Calculated properties

Crystal  Symmetry  Theory  Inversion energy by G0W0 (negative if inverted) [eV]  Margin of the class by G0W0 [eV]
CdLi$_2$Ge  #129  G0W0@HSE06 with spin-orbit coupling  0.13  0.13